* ZnSe (zinc(II) selenide) [R3m]: PET-OMat-S (machine-learned potential) cell volume V (hexagonal axes, 24 atoms) 567.5 Å³
* hexagonal close-packed zirconium: PET-OMAD-S (machine-learned potential) cell volume V 44.91 Å³, number of atoms in the cell 2, volume per atom 22.46 Å³
* CuAl2Se3Br [Cm]: DFT (LDA) cell volume V 325.7 Å³, number of formula units Z 2, volume per atom 23.27 Å³
* zinc-blende gallium(III) phosphide: GFN1-xTB (tight binding) cell volume V (8 atoms) 180.3 Å³, volume per atom 22.53 Å³
* PtIr2 [P-3m1]: DFT (r2SCAN) cell volume V 43.70 Å³, number of formula units Z 1
* wurtzite aluminum nitride: DFT (r2SCAN) cell volume V 41.61 Å³, number of atoms in the cell 4
* La2Pd4AlSn [P-3m1]: DFT (r2SCAN) cell volume V 172.2 Å³, number of formula units Z 1
* LiTi2O4 spinel: AM05 cell volume V (Z = 8) 589.2 Å³, volume per atom 10.52 Å³
* EuPtAl2 [R-3m]: MACE-MPA-0 (machine-learned potential) cell volume V (hexagonal axes) 264.2 Å³, number of formula units Z 3
* InSnTaO6 [P312]: DFT (r2SCAN) cell volume V 106.5 Å³, number of atoms in the cell 9
* Ca2FeIn2O6 [C2/m]: PBE+U cell volume V 304.5 Å³, number of formula units Z 2
* ZrOS [P213]: DFT (PBE) cell volume V 189.5 Å³, number of formula units Z 4
* Ir4Pd [I4/m]: PET-OMat-S (machine-learned potential) cell volume V 146.2 Å³, number of atoms in the cell 10
* Cu2InGaW4O16 [C2]: MACE-MPA-0 (machine-learned potential) cell volume V 569.8 Å³, number of atoms in the cell 48
* Mg4Se3Te [R3m]: DFT (r2SCAN) cell volume V (hexagonal axes) 673.0 Å³, number of formula units Z 3
* Nb6RhPt [Pm-3]: DFT (r2SCAN) cell volume V 137.4 Å³, number of formula units Z 1
* ordered Cd0.25Hg0.25Mg0.375Zn0.125Se [Cm]: DFT (PBE) cell volume V (32 atoms) 897.2 Å³
* MoSSe [P-3m1]: DFT (LDA) cell volume V (Z = 4) 218.9 Å³
* ordered ZrTe0.25S2.75 [Pm]: r2SCAN+rVV10 cell volume V 345.9 Å³, number of atoms in the cell 16
* Au4ZnIn2Sn3 [P3m1]: DFT (r2SCAN) cell volume V (Z = 1) 226.6 Å³
* Hf2ZrB6 [P6/mmm]: DFT (r2SCAN) cell volume V 90.09 Å³, number of atoms in the cell 9
* LaAuZn2Si [Imm2]: DFT (r2SCAN) cell volume V (10 atoms) 193.5 Å³
* CuCo [Pmma]: EAM (force field) cell volume V 45.87 Å³, number of formula units Z 2
* HgSe (mercuric selenide) [P3221]: PBE+D3(BJ) cell volume V 154.2 Å³, number of formula units Z 3, volume per atom 25.69 Å³
* Sr2NbPbO6 [P4/mmm]: MACE-MPA-0 (machine-learned potential) cell volume V 153.9 Å³, number of formula units Z 1
* Nd2MgZnAs2O2 [P-4m2]: r2SCAN+rVV10 cell volume V 150.2 Å³, number of formula units Z 1
* ScPdIn [P-62m]: DFT (r2SCAN) cell volume V 173.8 Å³, number of formula units Z 3
* SrPtAuSn2 [P4/nmm]: DFT (r2SCAN) cell volume V (Z = 2) 240.0 Å³
* Ta4Pt [R-3m]: AM05 cell volume V (hexagonal axes, 15 atoms) 254.3 Å³
* antifluorite potassium telluride: DFT (r2SCAN) cell volume V 548.5 Å³, number of formula units Z 4
* Ba2NiRuO6 [Fm-3m]: r2SCAN+U cell volume V 516.8 Å³, number of formula units Z 4, volume per atom 12.92 Å³
* CuMnVO4 [Cmcm]: r2SCAN+U+rVV10 cell volume V 321.7 Å³, number of atoms in the cell 28, volume per atom 11.49 Å³